HSE06 gives I on Te's site in BaTe3 [P-421m] (site 4e at 0.2 0.7 0.5) (remark: further charges may be stable) an E(+1/0) - E_VBM of 1.07 eV, an E_CBM - E(+1/0) of 0.43 eV, an E(0/−1) - E_VBM of 1.17 eV and an E_CBM - E(0/−1) of 0.32 eV.

r2SCAN+rVV10 with HSE06 band edges gives the point defect Ag_Hg in Hg(NO3)(OH) [No. 14] an E(+1/0) - E_VBM of 0.89 eV, an E_CBM - E(+1/0) of 2.89 eV, an E(0/−1) - E_VBM of 2.16 eV and an E_CBM - E(0/−1) of 1.62 eV.

HSE06 gives the point defect As_Al in a-LaAlO3 (mean across sites) (remark: this method failed its lab check; a learned potential made the glass) an E(+2/0) - E_VBM of 2.28 eV and an E_CBM - E(+2/0) of 2.98 eV.

r2SCAN with HSE06 band edges gives the point defect Va_Si in Zn2SiO4-II an E(0/−2) - E_VBM of 2.60 eV, an E_CBM - E(0/−2) of 2.13 eV, an E(−3/−4) - E_VBM of 4.15 eV and an E_CBM - E(−3/−4) of 0.58 eV.

r2SCAN with HSE06 band edges predicts that P vacancy in IrPS [P213] has an E(+1/0) - E_VBM of 1.17 eV, an E_CBM - E(+1/0) of 1.54 eV, an E(0/−1) - E_VBM of 1.57 eV, an E_CBM - E(0/−1) of 1.14 eV, an E(−1/−2) - E_VBM of 2.13 eV and an E_CBM - E(−1/−2) of 0.58 eV.

DD-RSH-CAM gives the point defect Ga_Si in orthorhombic Ru2Si3 (8d: 0.13, 0.4, 0.4) an E(0/−1) - E_VBM of 0.00 eV and an E_CBM - E(0/−1) of 0.87 eV.

r2SCAN+rVV10 with HSE06 band edges gives the point defect Sb_O in anti-K2NiF4-type Ca4Sb2O (remark: further charges may be stable) an E(+3/+2) - E_VBM of 0.65 eV, an E_CBM - E(+3/+2) of 0.90 eV, an E(+2/−1) - E_VBM of 0.72 eV and an E_CBM - E(+2/−1) of 0.82 eV.

r2SCAN with HSE06 band edges gives Sc on W's site in Sc6WO12 [R-3] an E(+1/0) - E_VBM of 1.05 eV and an E_CBM - E(+1/0) of 3.61 eV.

HSE06 predicts that the point defect Mg_In in ordered In1.75Ga0.25O3 [No. 15] (Wyckoff site 4a, x = 0, y = 0, z = 0) (remark: further charges may be stable) has an E(+1/0) - E_VBM of 0.30 eV, an E_CBM - E(+1/0) of 2.35 eV, an E(0/−1) - E_VBM of 0.58 eV and an E_CBM - E(0/−1) of 2.08 eV.

r2SCAN with HSE06 band edges gives the point defect Se_P in MgP4 [No. 14] (at (0.25, 0.21, 0.75) on a 4e lattice site) an E(+1/0) - E_VBM of 1.06 eV and an E_CBM - E(+1/0) of 0.14 eV.

r2SCAN with HSE06 band edges gives the point defect Si_P in IrP2 [No. 14] (at (0.34, 0.62, 0.13) on a 4e lattice site) an E(0/−1) - E_VBM of 0.02 eV and an E_CBM - E(0/−1) of 1.15 eV.

DD-RSH-CAM gives Sm on Cu's site in Cu2MoSe4 [P-42m] (remark: further charges may be stable; 4f levels left out) an E(+2/+1) - E_VBM of 0.56 eV and an E_CBM - E(+2/+1) of 1.05 eV.